YAu2Al3 (space group C2/m) by r²SCAN -> mean Bader basin volume (Y) 16.3 Å³, mean Bader basin volume (Au) 34.2 Å³, mean Bader basin volume (Al) 9.6 Å³
Fe2NiIr (space group Pmmm) by r²SCAN -> mean Bader basin volume (Fe) 10.2 Å³, mean Bader basin volume (Ni) 12.2 Å³, mean Bader basin volume (Ir) 17.5 Å³
MgPd2Al2 (space group P-3m1) by r²SCAN -> mean Bader basin volume (Mg) 5.7 Å³, mean Bader basin volume (Pd) 28.9 Å³, mean Bader basin volume (Al) 9.9 Å³
Rb2CeSb2O6 (space group C2/m) by r²SCAN+rVV10 -> mean Bader basin volume (Rb) 24.7 Å³, mean Bader basin volume (Ce) 15.8 Å³, mean Bader basin volume (Sb) 28.7 Å³, mean Bader basin volume (O) 17.2 Å³
NH4BC4N4 (space group I41/a) by r²SCAN+rVV10 -> mean Bader basin volume (C) 11.3 Å³, mean Bader basin volume (H) 2.7 Å³, mean Bader basin volume (B) 1.9 Å³, mean Bader basin volume (N) 20.5 Å³
Zr3Ti2Pt3 (space group P63/mcm) by r²SCAN -> mean Bader basin volume (Zr) 16.0 Å³, mean Bader basin volume (Ti) 10.4 Å³, mean Bader basin volume (Pt) 26.2 Å³
Li4AgCu3F12 (space group Im-3) by r²SCAN+U -> mean Bader basin volume (Li) 2.7 Å³, mean Bader basin volume (Ag) 15.8 Å³, mean Bader basin volume (Cu) 9.5 Å³, mean Bader basin volume (F) 12.0 Å³
Rb3ScCl6 (space group Fm-3m) by r²SCAN+rVV10 -> mean Bader basin volume (Rb) 31.0 Å³, mean Bader basin volume (Sc) 9.4 Å³, mean Bader basin volume (Cl) 37.1 Å³